Simulation summary

ordered YAs0.5Sb0.5 (#194), (11-20)-oriented surface, 6.2 Å film | DFT-PBEsol | theoretical bandgap energy: 0.00 eV
aluminum silicide AlSi6 (#38) | DFT-r2SCAN | enthalpy of formation: 0.03 eV atom⁻¹
MgAlON (#29), CB electrons | HSE06+SOC | Seebeck coefficient (1e+18 cm⁻³ doping, 600 K): -442 uV/K | Seebeck coefficient (1e+19 cm⁻³ doping, 600 K): -249 uV/K | Seebeck coefficient (1e+20 cm⁻³ doping, 600 K): -90 uV/K
AgC3N2H6S (P-1) | r2SCAN+rVV10 | 4d orbital population per Ag atom (occupied states): 9.9 | occupied Ag 4d band centre relative to the VBM: -2.27 eV | 2p orbital population per C atom (occupied states): 2.7 | occupied C 2p band centre relative to the VBM: -4.95 eV | 2p orbital population per N atom (occupied states): 3.9 | occupied N 2p band centre relative to the VBM: -4.69 eV
HfGe2 (Cmcm) | DFT-r2SCAN | imaginary part of the interband dielectric function at 3 eV: 21 | imaginary part of the interband dielectric function at 5 eV: 14
potassium lanthanum telluride KLaTe2 (#166), La_K, in the growth that favours it most | r2SCAN+rVV10 with HSE06 band edges (remark: further charges may be stable) | defect formation energy at the valence band maximum (q = +2): -3.12 eV
CaCuAu4 intermetallic (#12) | DFT-r2SCAN | unscreened free-carrier plasma energy ħω_p: 4.43 eV | smallest principal Drude plasma energy ħω_p: 3.83 eV | plasmonic FOM (−Re ε/Im ε) at 633 nm: 0.64 | fraction of incident sunlight absorbed by an opaque specimen: 35 % | visible light transmission (VLT) through a 10 nm film: 35 % | bandwidth of hyperbolic dispersion: 0.00 eV
eta-Mo6Fe6C | DFT-r2SCAN | bulk modulus K: 230 GPa